Fe2PtPd (space group P4/mmm), biaxial ε_∥ = +2.4%, (001) plane by EAM (force field) => frequency of the lowest Γ-point optical mode (negative values denote imaginary frequencies) 117.4 cm⁻¹